First-principles data

With PET-OMAD-S (machine-learned potential), we obtain for Ga3P2As (#44) a formation enthalpy of -0.37 eV/atom.
Calculations on antisite phosphorus on the oxygen sublattice in Sr3(BO3)P (#194) with r²SCAN with HSE06 band edges (remark: further charges may be stable) yield a full width at half maximum of the emission band at 300 K for hole capture at charge -1 of 0.44 eV.
With DD-RSH-CAM, we obtain for SO3 (#14) (+3% biaxial strain in the (001) plane) a calculated direct band gap of 10.76 eV and a median optical transition energy E_med of 16.82 eV.
Calculations on Mo3WSe12 (#148) with PET-OMAD-S (machine-learned potential) yield a formation enthalpy of -0.23 eV/atom.
With DFT (r2SCAN), we obtain for LiGaSe2 (Pna21) an unsigned quadrupole coupling constant (QCC) of Ga of 2.41 MHz and a highest nuclear quadrupole resonance frequency of gallium of 1.21 MHz.
Calculations on Pb4GeSn3 (#215) with hybrid DFT (HSE06) yield a lowest optical-branch frequency at the BZ center (negative for an imaginary mode) of 24.33 cm^-1.
Calculations on Ti4W2Ga3C3 (#15) with DFT (r2SCAN) yield a V_zz at the W nucleus of 5.25 ×10²¹ V/m² and an asymmetry parameter of the electric field gradient at W of 0.49.
With HISS, we obtain for Fe9Al2Si (#164) a calculated E_gap of 0.00 eV.
With DFT (r2SCAN), we obtain for Sc5P4S (I4/mmm) (at 9 GPa) a ΔV/V of -7.277 %.
Calculations on Ba2MgIn3 (#8) (at 0.5 GPa) with HSE12s+SOC yield an average volume per atom of 32.7 A^3/atom.
With hybrid DFT (HSE06), we obtain for a (11-20)-oriented surface of Co2NiAl3 (#156) (5.4 Å film) a net magnetization of 0.62 μB per atom.
Calculations on phenakite-type Li2BeF4 with r²SCAN+rVV10 yield a net magnetization of 0.00 μB per atom.
Calculations on BiFeVO5 (#2) with r²SCAN+U yield a d_NN(V–O) of 1.67 angstrom, a d_NN(Fe–O) of 2.03 angstrom and a d_NN(Bi–O) of 2.11 angstrom.
With DFT (r2SCAN), we obtain for Y5Mg (#123) a normalized volume derivative of the magnetic moment, (V/M)(dM/dV) of 0.39 and a bulk modulus (K) of 40.6 GPa.
With DFT (r2SCAN), we obtain for LiBi3O4Cl2 (#38) a number of electrons in occupied 3p states per Cl atom of 5.6 and a band center ε_3p − E_VBM of occupied Cl states of -1.56 eV.
With DFT (r2SCAN), we obtain for Sr2BiNbO6 (P4mm) a conduction-band effective mass of 2.60 m_0.